Q: What does PBEsol give for simple cubic Sn?
A: The volume of the conventional unit cell is 28.03 Å³ and the number of atoms in the cell is 1.

Task: estimate the SevenNet-0 (machine-learned potential) result for Al4 As1 Sb3 [P-43m, cubic].
Answer: volume of the conventional unit cell 226.8 Å³ and number of formula units Z 1

Q: What does r²SCAN+SOC give for Ti1 Zr4 [I4/m, tetragonal]?
A: The volume of the conventional unit cell is 220.9 Å³ and the number of atoms in the cell is 10.

Q: What does PET-OMAD-S (machine-learned potential) give for SrTiSi2 [Pmc21]?
A: The volume of the conventional unit cell (8 atoms) is 172.3 Å³.

Q: What does PBEsol give for F2 Hg1 [Fm-3m, cubic]?
A: The volume of the conventional unit cell (Z = 4) is 170.8 Å³ and the volume per atom is 14.23 Å³.

Q: What does PBEsol give for Al1 As1 Ga1 In1 Sb2 [C2, monoclinic]?
A: The volume of the conventional unit cell is 685.2 Å³ and the number of formula units Z is 4.

Task: estimate the r²SCAN+D3(BJ)-ATM result for CaYSe2F [P4/nmm].
Answer: volume of the conventional unit cell (Z = 2) 224.9 Å³

Task: estimate the PBE+D3 result for NdGaO3 [Pnma].
Answer: volume of the conventional unit cell 235.0 Å³ and number of formula units Z 4

Q: What does PET-OMAD-S (machine-learned potential) give for Ba1 Pt2 Zn2 [I4/mmm, tetragonal]?
A: The volume of the conventional unit cell (10 atoms) is 203.2 Å³.

Task: estimate the LDA result for As3 P1 [P-3m1, trigonal] (remark: doubtful: it relaxed to a cell whose proportions differ from the given one's by over 8%).
Answer: volume of the conventional unit cell 170.3 Å³, number of atoms in the cell 8 and volume per atom 21.29 Å³

Q: What does BEEF-vdW give for Ag1 Mg3 Ru2 [P4/mmm, tetragonal]?
A: The volume of the conventional unit cell is 101.2 Å³ and the number of formula units Z is 1.

Q: What does PBEsol give for Bi2 Sb1 Se3 [P-3m1, trigonal]?
A: The volume of the conventional unit cell (Z = 1) is 158.2 Å³.

Task: estimate the r²SCAN result for Ge1 Hf1 Pd1 [P6_3mc, hexagonal].
Answer: volume of the conventional unit cell (Z = 2) 104.6 Å³

Task: estimate the r²SCAN result for Ba2 O6 Sc2 Sr1 [I4/mmm, tetragonal].
Answer: volume of the conventional unit cell 351.6 Å³, number of formula units Z 2 and volume per atom 15.98 Å³

Task: estimate the r²SCAN+rVV10 result for Cu1 Nb4 Se8 [P6_3/mmc, hexagonal].
Answer: volume of the conventional unit cell (Z = 2) 530.1 Å³

Task: estimate the GFN1-xTB (tight binding) result for Ge1 Si1 [P2_1, monoclinic].
Answer: volume of the conventional unit cell 255.1 Å³ and number of formula units Z 6